Within r2SCAN+rVV10 shifted to the HSE06 gap, monoclinic La$_4$MgTe$_7$ (Cm, No. 8) is found to have a n$_b$(589 nm) of 3.36, a refractive index at 589 nm at 36° to the c axis of 3.38 and a n (λ = 589 nm, E at 20° to a) of 3.54. Within r2SCAN+rVV10, orthorhombic Ba$_2$Sn$_3$Sb$_6$ (Pnma, No. 62) is found to have a hole effective mass along b of 0.49 m0, an effective mass of holes in the a direction of 1.3 m0 and a m$_h$* along c of 2.4 m0. Within r2SCAN+U+rVV10, monoclinic In$_2$TiF$_6$ (C2/m, No. 12) is found to have an E$_{hull}$ of 29 meV per atom and a theoretical density of 4.28 g/cc. Within r²SCAN, cuspidine-type La$_4$Ga$_2$O$_9$ (at a temperature of 300 K) is found to have a median heat-carrier MFP of 28 nm, a median heat-carrier speed of 2.6 km s⁻¹ and a median relaxation time τ of the heat carriers of 10 ps. cubic Li$_2$TlAs (Fm$\bar{3}$m, No. 225) was studied in r2SCAN+D3(BJ), where its mean atomic volume equals 18.4 Å³/atom. Within r2SCAN+U+rVV10 shifted to the HSE06 gap, monoclinic Hg$_3$CrO$_2$F$_6$ (C2/m, No. 12) is found to have a n (E ∥ c, λ = 589 nm) of 1.78, a 589 nm refractive index along an indicatrix axis inclined at 9° to b of 1.97 and a refractive index at 589 nm for light polarized almost perpendicular to the bc plane of 2.03. Within r²SCAN, rhombohedral Sc$_3$MgAu$_4$ (R$\bar{3}$m, No. 166) is found to have an incompressibility of 106 GPa. tetragonal PdPtAgZn (P4mm, No. 99) was studied in r²SCAN, where its formation energy per atom equals -0.36 eV/atom. Ca2GaAl2 (C2/m) was studied in r²SCAN, where its 450 nm reflectance equals 59 %, its 550 nm reflectance equals 57 %, its 633 nm reflectance equals 54 % and its 650 nm reflectance equals 54 %. La3Au7Ge4 (C2/m) was studied in r²SCAN, where its number of 5d electrons per lanthanum atom in filled states equals 2.2, its occupied La 5d band centre relative to E$_F$ equals -2.94 eV, its number of 4f electrons per lanthanum atom in filled states equals 0.2, its occupied La 4f band centre relative to E$_F$ equals -2.19 eV, its number of 5d electrons per gold atom in filled states equals 9.6 and its occupied Au 5d band centre relative to E$_F$ equals -4.84 eV. Y2GaSi (P21/m) was studied in r²SCAN, where its elastic stiffness constant C$_{11}$ equals 171 GPa, its elastic stiffness constant C$_{12}$ equals 32.7 GPa, its elastic stiffness constant C$_{13}$ equals 45.5 GPa, its elastic stiffness constant C$_{22}$ equals 172 GPa, its elastic stiffness constant C$_{23}$ equals 47.5 GPa and its elastic stiffness constant C$_{33}$ equals 147 GPa. CB electrons in orthorhombic Mg$_2$CdTeSe$_2$ (Cmc2$_1$, No. 36) was studied in HSE06 + SOC, where its peak relaxation-time-normalized power factor at room temperature equals 1.7 ×10¹⁰ W/(m K² s), its peak relaxation-time-normalized power factor at 600 K equals 4.7 ×10¹⁰ W/(m K² s) and its peak relaxation-time-normalized power factor at 900 K equals 8.4 ×10¹⁰ W/(m K² s).